HgSbTeF7 [P-1, #2] was studied in r2SCAN+rVV10, where its unit cell volume (20 atoms) equals 336.8 Å³.
Sn2GeO6 [P42/mnm, #136] was studied in r²SCAN, where its unit cell volume equals 200.0 Å³, its number of formula units Z equals 2 and its volume per atom equals 11.11 Å³.
Sc8CoPt2 [C2/m] was studied in r²SCAN, where its cell volume (Z = 2) equals 445.9 Å³ and its volume per atom equals 20.27 Å³.
KAg3Ga20S32 [I-42m, #121] was studied in HSE06, where its unit cell volume equals 2563 Å³ and its number of formula units Z equals 2.
Within PBEsol, GeSiCSn [Pm, #6] is found to have a volume of the unit cell of 144.9 Å³ and a number of atoms in the cell of 8.
Within r2SCAN+rVV10, NaSeS2 [C2/c] is found to have a volume of the unit cell of 386.7 Å³ and a number of atoms in the cell of 16.
Within PBEsol, TaVO5 [P2/m, #10] (remark: doubtful: it relaxed to a cell whose proportions differ from the given one's by over 8%) is found to have a conventional cell volume of 219.0 Å³ and a number of formula units Z of 2.
Within r²SCAN, Co16Al15B [P-1] is found to have a unit-cell volume of 712.3 Å³, a number of atoms in the cell of 64 and a volume per atom of 11.13 Å³.
Within HSE06, magnesite (MgCO3) [R-3c] is found to have a unit cell volume (hexagonal axes) of 280.2 Å³ and a number of atoms in the cell of 30.
Within PBEsol, GaAl3As2Bi2 [P3m1] is found to have a unit cell volume of 217.1 Å³ and a number of formula units Z of 1.
Ga5PAsSb3 [R3m] was studied in BEEF-vdW, where its volume of the unit cell (hexagonal axes) equals 820.6 Å³ and its number of atoms in the cell equals 30.
Zr2PdGe2 [P4/mbm, #127] was studied in SevenNet-l3i5 (machine-learned potential), where its cell volume equals 183.2 Å³ and its number of formula units Z equals 2.
Within r2SCAN+rVV10, ditantalum nitride (Ta2N) [R-3m, #166] is found to have a conventional cell volume (hexagonal axes, 9 atoms) of 119.8 Å³.
Within PBEsol, Cu2HgPbS2Se2 [Fmm2, #42] is found to have a cell volume (32 atoms) of 743.3 Å³.
Within rMS-RPBEl, WPd2Ag [P4/mmm] is found to have a cell volume of 61.87 Å³, a number of formula units Z of 1 and a volume per atom of 15.47 Å³.
MnReIr10 [C2/m, #12] was studied in r²SCAN, where its unit-cell volume (Z = 2) equals 339.5 Å³.